First-principles data

[r²SCAN, harmonic] K1 O3 Ta1 in R-3, #148: upper-to-lower edge frequency ratio of the lowest phonon band gap (r2SCAN, 1 if no gap) = 1.08, zero-point energy (r2SCAN) = 63.0 meV/atom, DFT (r2SCAN) vibrational entropy at T = 298 K = 113.0 J/(mol K)
[r²SCAN, harmonic] Ba1 Bi2 Cs1 Nb3 O12 in R32, #155: upper-to-lower edge frequency ratio of the lowest phonon band gap (r2SCAN, 1 if no gap) = 1.04, zero-point energy (r2SCAN) = 58.9 meV/atom, DFT (r2SCAN) vibrational entropy at T = 298 K = 477 J/(mol K)
[r²SCAN, harmonic] Pt2 Y1 Zn3 in P6/mmm, #191: upper-to-lower edge frequency ratio of the lowest phonon band gap (r2SCAN, 1 if no gap) = 1.06, zero-point energy (r2SCAN) = 24.4 meV/atom, DFT (r2SCAN) vibrational entropy at T = 298 K = 234.6 J/(mol K)
[r²SCAN, harmonic] NbV2C in Cmcm: upper-to-lower edge frequency ratio of the lowest phonon band gap (r2SCAN, 1 if no gap) = 1.07, zero-point energy (r2SCAN) = 59.5 meV/atom, DFT (r2SCAN) vibrational entropy at T = 298 K = 75.2 J/(mol K)
[r²SCAN, harmonic] B6 Rb1 in Pm-3m, #221: upper-to-lower edge frequency ratio of the lowest phonon band gap (r2SCAN, 1 if no gap) = 1.44, zero-point energy (r2SCAN) = 100.7 meV/atom, DFT (r2SCAN) vibrational entropy at T = 298 K = 81.2 J/(mol K)
[r²SCAN+rVV10, harmonic] Ag3 S4 V1 in I-42m, #121: upper-to-lower edge frequency ratio of the lowest phonon band gap (r2SCAN, 1 if no gap) = 1.36, zero-point energy (r2SCAN) = 34.2 meV/atom, DFT (r2SCAN) vibrational entropy at T = 298 K = 316.0 J/(mol K)
[r²SCAN, harmonic] Ca4ZnSi7 in P-6m2: upper-to-lower edge frequency ratio of the lowest phonon band gap (r2SCAN, 1 if no gap) = 1.03, zero-point energy (r2SCAN) = 40.3 meV/atom, DFT (r2SCAN) vibrational entropy at T = 298 K = 344 J/(mol K)
[r²SCAN, harmonic] B2 O5 Th1 in C2/c, #15: upper-to-lower edge frequency ratio of the lowest phonon band gap (r2SCAN, 1 if no gap) = 1.19, zero-point energy (r2SCAN) = 100.4 meV/atom, DFT (r2SCAN) vibrational entropy at T = 298 K = 144.8 J/(mol K)
[r²SCAN, harmonic] Cu1 Lu1 O2 in R-3m, #166: upper-to-lower edge frequency ratio of the lowest phonon band gap (r2SCAN, 1 if no gap) = 1.11, zero-point energy (r2SCAN) = 55.2 meV/atom, DFT (r2SCAN) vibrational entropy at T = 298 K = 104.0 J/(mol K)
[r²SCAN, harmonic] Ni2 Y1 in Fd-3m, #227: upper-to-lower edge frequency ratio of the lowest phonon band gap (r2SCAN, 1 if no gap) = 1, zero-point energy (r2SCAN) = 29.7 meV/atom, DFT (r2SCAN) vibrational entropy at T = 298 K = 100.8 J/(mol K)
[r²SCAN, harmonic] N19 Zr14 in C2/m, #12: upper-to-lower edge frequency ratio of the lowest phonon band gap (r2SCAN, 1 if no gap) = 1, zero-point energy (r2SCAN) = 68.0 meV/atom, DFT (r2SCAN) vibrational entropy at T = 298 K = 594 J/(mol K)
[r²SCAN, harmonic] Ir1 Os11 Si12 in P3, #143: upper-to-lower edge frequency ratio of the lowest phonon band gap (r2SCAN, 1 if no gap) = 1.27, zero-point energy (r2SCAN) = 46.2 meV/atom, DFT (r2SCAN) vibrational entropy at T = 298 K = 643 J/(mol K)
[r²SCAN, harmonic] defect chalcopyrite ZnAl2Se4: upper-to-lower edge frequency ratio of the lowest phonon band gap (r2SCAN, 1 if no gap) = 1.44, zero-point energy (r2SCAN) = 36.5 meV/atom, DFT (r2SCAN) vibrational entropy at T = 298 K = 225.4 J/(mol K)
[r²SCAN, harmonic] Ca3 Ge3 Zn1 in Imm2, #44: upper-to-lower edge frequency ratio of the lowest phonon band gap (r2SCAN, 1 if no gap) = 1.06, zero-point energy (r2SCAN) = 27.8 meV/atom, DFT (r2SCAN) vibrational entropy at T = 298 K = 249.2 J/(mol K)
[r²SCAN+rVV10, harmonic] Ac1 As1 in Fm-3m, #225: upper-to-lower edge frequency ratio of the lowest phonon band gap (r2SCAN, 1 if no gap) = 1, zero-point energy (r2SCAN) = 20.0 meV/atom, DFT (r2SCAN) vibrational entropy at T = 298 K = 86.8 J/(mol K)
[r²SCAN, harmonic] brannerite-type ZnV2O6 in C2/m: upper-to-lower edge frequency ratio of the lowest phonon band gap (r2SCAN, 1 if no gap) = 1, zero-point energy (r2SCAN) = 74.0 meV/atom, DFT (r2SCAN) vibrational entropy at T = 298 K = 171.0 J/(mol K)